Calculated properties

Compound; Symmetry; System; experiment; Theory; Remark; Result
Sr3MgIr2O9; No. 164; -; -; r2SCAN meta-GGA; -; "elastic shear modulus 84.0 GPa; Young modulus 214 GPa; Poisson ratio 0.28; density 7.34 g/cm³; B 159 GPa; universal anisotropy index (5G_V/GR + KV/KR − 6) 0.04"
BaMg2Ru2O7; No. 139; -; -; HSE06 hybrid DFT; -; calculated electronic band gap 0.00 eV
Ca2Pd6Ge3 (10-10) surface; No. 189; 18.9 Å thick layer; -; r2SCAN meta-GGA; -; workfunction 3.65 eV
Ca2Pd6Be; No. 225; -; -; r2SCAN meta-GGA; -; E_f -0.66 eV/atom
Ti3Ir2Zn2; No. 65; -; -; r2SCAN meta-GGA; -; E_f -0.57 eV/atom
Si(100)/cubic CdS(100) stack; -; -; the interface of Si with CdS: valence band offset 1.55 eV (Si's edge is the higher, Si overlayer on f substrate, photoemission), conduction band offset 0.24 eV (in size, amorphous Si on cleaved CdS, staggered gaps, photoemission); r²SCAN+rVV10 with HSE06 band edges; -; "valence-band edge of the film above that of the substrate 1.44 eV; conduction-band edge of the film above that of the substrate 0.441 eV"
H interstitial defect at the TiSi2 (C54)(311) / Si(111) interface; -; 0.43 x 10^14 cm^-2; -; r2SCAN meta-GGA; "the contact is strongly strained; an idealized interface; this method failed its lab check"; "segregation energy from bulk Si -1.41 eV; difference in dopant formation energy, interface minus bulk C54-TiSi2 -0.25 eV"
RbSnF3; No. 59; -; -; r²SCAN+rVV10; -; "Vzz(Rb) 3.19 ×10²¹ V/m²; EFG asymmetry parameter η at the Rb site 0.62; absolute value of eQV_zz/h at the rubidium nucleus 10.3 MHz; highest zero-field quadrupole resonance frequency of the Rb nuclei 5.47 MHz; Vzz(Sn) -27.5 ×10²¹ V/m²; EFG asymmetry parameter η at the Sn site 0.16"